Computed values

formula  symmetry  functional  Weiss temperature [K]
Ca2TaWO6  P21/c  r²SCAN+U  -154